| formula | symmetry | method | result |
|---|---|---|---|
| BiSb$_{3}$Se$_{2}$Te$_{4}$ | Cm, No. 8 | PBE+D3(BJ) | volume of the conventional unit cell (Z = 2) 604.3 Å³ |
| BeCsPS$_{4}$ | I$\bar{4}$, No. 82 | r²SCAN+rVV10 | conventional cell volume (14 atoms) 352.2 Å³; volume per atom 25.16 Å³ |
| Al$_{2}$Ga$_{2}$NAs$_{3}$ | P3m1, No. 156 | PBEsol | unit cell volume 155.9 Å³; number of atoms in the cell 8 |
| C16H12FIO2S | P-1 | r²SCAN+rVV10 | cell volume V 726.7 Å³; number of formula units Z 2 |